Within PBE, Ag in Fm-3m is found to have a unit cell volume of 71.33 Å³ and a number of atoms in the cell of 4. Within r²SCAN, Sm2CoScO6 in P21/c is found to have a conventional cell volume (20 atoms) of 230.4 Å³. Within MACE-MPA-0 (machine-learned potential), BaHf2O6Sr in Pm, No. 6 is found to have a unit cell volume of 219.2 Å³, a number of atoms in the cell of 10 and a volume per atom of 21.92 Å³. BaCuSi in P-6m2, No. 187 was studied in PET-OMAD-S (machine-learned potential), where its volume of the conventional unit cell equals 72.80 Å³ and its number of formula units Z equals 1.